- cubic Nb6RuSn in No. 200: OFR2 volume of the conventional unit cell 139.7 Å³, number of formula units Z 1, volume per atom 17.46 Å³
- rhombohedral tin sesquioxide (Sn2O3) in No. 148: LDA (remark: doubtful: it relaxed to a cell whose proportions differ from the given one's by over 8%) conventional cell volume (hexagonal axes, 30 atoms) 482.8 Å³, volume per atom 16.09 Å³
- monoclinic La2CoVO6 in No. 14: r2SCAN+U conventional cell volume (Z = 2) 242.6 Å³
- tetragonal HfTiPt4Zn2 in No. 123: r²SCAN unit-cell volume (8 atoms) 122.2 Å³
- trigonal Ca3Zn2Ga in No. 164: MACE-MPA-0 (machine-learned potential) cell volume V 299.3 Å³, number of atoms in the cell 12
- hexagonal calcium hydride chloride (CaHCl) in No. 194: r2SCAN+rVV10 volume of the unit cell 100.6 Å³, number of formula units Z 2, volume per atom 16.76 Å³
- A15 Ta3Ge: SevenNet-l3i5 (machine-learned potential) unit cell volume (Z = 2) 137.6 Å³
- tetragonal MgHgZn2Se4 in No. 115: r2SCAN+SOC conventional cell volume 201.1 Å³, number of formula units Z 1
- triclinic N2S3O in No. 1: r2SCAN+D4 unit cell volume (Z = 2) 232.1 Å³, volume per atom 19.34 Å³
- monoclinic MoCu in No. 11: r²SCAN conventional cell volume (4 atoms) 54.39 Å³
- rhombohedral TbCuO2 in No. 166: r²SCAN volume of the conventional unit cell (hexagonal axes, Z = 3) 186.5 Å³
- Ba3Pb4 in Immm: MACE-MPA-0 (machine-learned potential) cell volume (14 atoms) 588.3 Å³, volume per atom 42.02 Å³
- BaRhO6I in P312: r²SCAN (remark: doubtful: two programs disagree under PBEsol) unit cell volume (Z = 1) 137.5 Å³, volume per atom 15.27 Å³
- tetragonal RuRhGa2 in No. 123: r²SCAN unit-cell volume 53.80 Å³, number of formula units Z 1
- tetragonal RuRhSn4 in No. 97: GGA-PBEsol unit cell volume (12 atoms) 231.4 Å³
- LuGe in Cmcm: GGA-PBEsol volume of the unit cell 163.3 Å³, number of atoms in the cell 8
- hexagonal Ti12Pb2TlSn in No. 187: MACE-MPA-0 (machine-learned potential) unit cell volume 294.5 Å³, number of atoms in the cell 16
- monoclinic RbCaBrI2 in No. 11: GGA-PBEsol conventional cell volume (10 atoms) 408.3 Å³, volume per atom 40.83 Å³
- trigonal ZrGeCSi in No. 156: GGA-PBEsol conventional cell volume (Z = 1) 72.25 Å³
- Heusler TiCo2Mn: PET-OMat-S (machine-learned potential) volume of the conventional unit cell 199.9 Å³, number of formula units Z 4
- tetragonal Mg3ZnO4 in No. 129: r2SCAN+rVV10 unit cell volume 149.5 Å³, number of formula units Z 2
- BaSm2Se4 in Pnma: r2SCAN+rVV10 cell volume (Z = 4) 833.3 Å³, volume per atom 29.76 Å³
- Pd4AsS7 in P21: r²SCAN unit cell volume 452.6 Å³, number of atoms in the cell 24
- tetragonal RhAgCu4 in No. 123: r2SCAN+SOC unit cell volume (Z = 1) 77.14 Å³